{"formula": "CoTiO3 (cobalt(II) titanate)", "sg": "R-3, No. 148", "xc": "r2SCAN", "volume of the conventional unit cell (hexagonal axes) [Å³]": 305.7, "number of atoms in the cell": 30}
{"formula": "BaRuO3 (barium ruthenate)", "sg": "P21/m, No. 11", "xc": "MACE-MPA-0 (machine-learned potential)", "volume of the conventional unit cell [Å³]": 149.6, "number of formula units Z": 2}
{"formula": "MoRe7Al4", "sg": "P2/m, No. 10", "xc": "r2SCAN", "volume of the conventional unit cell (Z = 2) [Å³]": 344.2}
{"formula": "NaSb", "sg": "P21/c, No. 14", "xc": "PET-OMAD-S (machine-learned potential)", "volume of the conventional unit cell (16 atoms) [Å³]": 467.2, "volume per atom [Å³]": 29.20}
{"formula": "Ba2Zn2PSbF2", "sg": "P4mm, No. 99", "xc": "PBEsol", "volume of the conventional unit cell [Å³]": 171.6, "number of atoms in the cell": 8}
{"formula": "Rb2CdSnCl6", "sg": "R-3, No. 148", "xc": "HISS+SOC", "volume of the conventional unit cell (hexagonal axes, Z = 3) [Å³]": 913.3, "volume per atom [Å³]": 30.44}
{"formula": "Sn2S3Se", "sg": "P-3m1", "xc": "MACE-MPA-0+D3(BJ) (machine-learned potential)", "volume of the conventional unit cell [Å³]": 275.2, "number of formula units Z": 2}
{"formula": "CaB2C2", "sg": "I4/mcm, No. 140", "xc": "PBE", "volume of the conventional unit cell [Å³]": 214.1, "number of formula units Z": 4}
{"formula": "ScPt2Ga", "sg": "P4/mmm, No. 123", "xc": "rev-vdW-DF2", "volume of the conventional unit cell (Z = 1) [Å³]": 65.60}
{"formula": "CsH (cesium hydride)", "sg": "R3m, No. 160", "xc": "LDA", "volume of the conventional unit cell (hexagonal axes) [Å³]": 337.8, "number of atoms in the cell": 12}
{"formula": "Nb7NiSi8", "sg": "Pm, No. 6", "xc": "r2SCAN", "volume of the conventional unit cell [Å³]": 239.4, "number of atoms in the cell": 16}
{"formula": "TaNbP2", "sg": "Imm2", "xc": "WC", "volume of the conventional unit cell [Å³]": 125.0, "number of atoms in the cell": 8}
{"formula": "CdHg4SSe4", "sg": "Imm2, No. 44", "xc": "Stillinger-Weber (force field)", "volume of the conventional unit cell [Å³]": 548.4, "number of formula units Z": 2}
{"formula": "BaMgAs", "sg": "I4/mmm, No. 139", "xc": "r2SCAN", "volume of the conventional unit cell [Å³]": 339.7, "number of formula units Z": 4, "volume per atom [Å³]": 28.31}
{"formula": "Ti5NiBPbSi", "sg": "Pm, No. 6", "xc": "LDA", "volume of the conventional unit cell (Z = 1) [Å³]": 129.1, "volume per atom [Å³]": 14.35}
{"formula": "CuNiHfO4", "sg": "Pc, No. 7", "xc": "r²SCAN+U", "volume of the conventional unit cell [Å³]": 758.8, "number of atoms in the cell": 70}
{"formula": "Zn2Mg3Te5", "sg": "I-4m2", "xc": "r2SCAN", "volume of the conventional unit cell [Å³]": 633.2, "number of formula units Z": 2}
{"formula": "Sr3NdGe4O12", "sg": "Im-3m, No. 229", "xc": "r²SCAN+rVV10", "volume of the conventional unit cell (Z = 2) [Å³]": 452.4}
{"formula": "K2Mn(SO4)2·2H2O", "sg": "P-1", "xc": "LAK", "volume of the conventional unit cell (38 atoms) [Å³]": 443.1}
{"formula": "Ti2CrPd9", "sg": "P4/mmm, No. 123", "xc": "r2SCAN", "volume of the conventional unit cell [Å³]": 177.7, "number of formula units Z": 1}
{"formula": "NiIr2O5", "sg": "Cc, No. 9", "xc": "r²SCAN+U", "volume of the conventional unit cell (32 atoms) [Å³]": 343.0, "volume per atom [Å³]": 10.72}
{"formula": "YScGaN3", "sg": "Pm, No. 6", "xc": "r2SCAN", "volume of the conventional unit cell [Å³]": 145.0, "number of atoms in the cell": 12}
{"formula": "RaSrSTe", "sg": "R3m, No. 160", "xc": "PET-MAD-S 1.6+D3(BJ) (machine-learned potential)", "volume of the conventional unit cell (hexagonal axes) [Å³]": 430.8, "number of formula units Z": 3, "volume per atom [Å³]": 35.90}
{"formula": "CdZn5Se6", "sg": "P3m1", "xc": "PBEsol", "volume of the conventional unit cell [Å³]": 279.9, "number of atoms in the cell": 12}
{"formula": "TiGeSi", "sg": "C2/c, No. 15", "xc": "PBEsol", "volume of the conventional unit cell [Å³]": 176.1, "number of atoms in the cell": 12, "volume per atom [Å³]": 14.68}
{"formula": "Mg3ZnO4", "sg": "R-3m", "xc": "PBE", "volume of the conventional unit cell (hexagonal axes) [Å³]": 233.7, "number of formula units Z": 3, "volume per atom [Å³]": 9.736}
{"formula": "Ba3PI3", "sg": "R3m, No. 160", "xc": "r²SCAN+rVV10", "volume of the conventional unit cell (hexagonal axes) [Å³]": 936.2, "number of atoms in the cell": 21}
{"formula": "Ti3RuGa2Ge3", "sg": "P21, No. 4", "xc": "r2SCAN", "volume of the conventional unit cell (72 atoms) [Å³]": 1197}
{"formula": "ScAlNAs", "sg": "R3m, No. 160", "xc": "BEEF-vdW", "volume of the conventional unit cell (hexagonal axes) [Å³]": 441.1, "number of formula units Z": 6}
{"formula": "SrRh2SiGe", "sg": "I4mm, No. 107", "xc": "PBEsol", "volume of the conventional unit cell [Å³]": 179.7, "number of formula units Z": 2}
{"formula": "TiRu4NiAl2", "sg": "R-3m, No. 166", "xc": "r2SCAN", "volume of the conventional unit cell (hexagonal axes) [Å³]": 317.6, "number of formula units Z": 3, "volume per atom [Å³]": 13.23}
{"formula": "BaIr2O5", "sg": "C2/m", "xc": "r2SCAN", "volume of the conventional unit cell (32 atoms) [Å³]": 449.6}